{"compound": "Sr5AuZn2", "space_group": "I4/mcm, No. 140", "method": "DFT (r2SCAN)", "ε2 at 3 eV excluding the intraband (Drude) term": 2.5, "ε2 at 5 eV excluding the intraband (Drude) term": 3.6}
{"compound": "Sc3Zr2NbN6", "space_group": "C2/m, No. 12", "method": "DFT (r2SCAN)", "ε2 at 0.5 eV excluding the intraband (Drude) term": 48, "ε2 at 0.75 eV excluding the intraband (Drude) term": 38, "ε2 at 1 eV excluding the intraband (Drude) term": 14, "ε2 at 1.25 eV excluding the intraband (Drude) term": 24, "ε2 at 1.5 eV excluding the intraband (Drude) term": 11, "ε2 at 2 eV excluding the intraband (Drude) term": 3.3}
{"compound": "Tm2RuB6", "space_group": "Pbam, No. 55", "method": "DFT (r2SCAN)", "ε2 at 3 eV excluding the intraband (Drude) term": 16, "ε2 at 5 eV excluding the intraband (Drude) term": 8.7}
{"compound": "Mg3Ag2", "space_group": "I4/mmm, No. 139", "method": "DFT (r2SCAN)", "ε2 at 0.5 eV excluding the intraband (Drude) term": 39, "ε2 at 0.75 eV excluding the intraband (Drude) term": 11, "ε2 at 1 eV excluding the intraband (Drude) term": 8.0, "ε2 at 1.25 eV excluding the intraband (Drude) term": 15, "ε2 at 1.5 eV excluding the intraband (Drude) term": 26, "ε2 at 2 eV excluding the intraband (Drude) term": 21}
{"compound": "ScPd3Cu2", "space_group": "Cmmm", "method": "DFT (r2SCAN)", "ε2 at 0.5 eV excluding the intraband (Drude) term": 89, "ε2 at 0.75 eV excluding the intraband (Drude) term": 51, "ε2 at 1 eV excluding the intraband (Drude) term": 37, "ε2 at 1.25 eV excluding the intraband (Drude) term": 29, "ε2 at 1.5 eV excluding the intraband (Drude) term": 25, "ε2 at 2 eV excluding the intraband (Drude) term": 21}
{"compound": "Sr3Zn3Bi", "space_group": "P6_3/m, No. 176", "method": "DFT (r2SCAN)", "ε2 at 3 eV excluding the intraband (Drude) term": 9.9, "ε2 at 5 eV excluding the intraband (Drude) term": 4.6}
{"compound": "Hf3Zn2Ga4", "space_group": "C2/m, No. 12", "method": "DFT (r2SCAN)", "ε2 at 0.5 eV excluding the intraband (Drude) term": 71, "ε2 at 0.75 eV excluding the intraband (Drude) term": 31, "ε2 at 1 eV excluding the intraband (Drude) term": 23, "ε2 at 1.25 eV excluding the intraband (Drude) term": 23, "ε2 at 1.5 eV excluding the intraband (Drude) term": 22, "ε2 at 2 eV excluding the intraband (Drude) term": 20}
{"compound": "Ru2GaAl", "space_group": "Fm-3m, No. 225", "method": "DFT (r2SCAN)", "ε2 at 3 eV excluding the intraband (Drude) term": 12, "ε2 at 5 eV excluding the intraband (Drude) term": 5.4}
{"compound": "Mn2CrGa", "space_group": "P4/mmm, No. 123", "method": "DFT (r2SCAN)", "ε2 at 0.5 eV excluding the intraband (Drude) term": 28, "ε2 at 0.75 eV excluding the intraband (Drude) term": 22, "ε2 at 1 eV excluding the intraband (Drude) term": 20, "ε2 at 1.25 eV excluding the intraband (Drude) term": 38, "ε2 at 1.5 eV excluding the intraband (Drude) term": 27, "ε2 at 2 eV excluding the intraband (Drude) term": 17}
{"compound": "SrIrAs2", "space_group": "R-3m, No. 166", "method": "DFT (r2SCAN)", "ε2 at 3 eV excluding the intraband (Drude) term": 10, "ε2 at 5 eV excluding the intraband (Drude) term": 9.8}
{"compound": "Sc2AuAl", "space_group": "P4/mmm", "method": "DFT (r2SCAN)", "ε2 at 3 eV excluding the intraband (Drude) term": 11, "ε2 at 5 eV excluding the intraband (Drude) term": 8.3}
{"compound": "TmPt2", "space_group": "Fd-3m", "method": "DFT (r2SCAN)", "ε2 at 0.5 eV excluding the intraband (Drude) term": 49, "ε2 at 0.75 eV excluding the intraband (Drude) term": 58, "ε2 at 1 eV excluding the intraband (Drude) term": 32, "ε2 at 1.25 eV excluding the intraband (Drude) term": 21, "ε2 at 1.5 eV excluding the intraband (Drude) term": 17, "ε2 at 2 eV excluding the intraband (Drude) term": 19}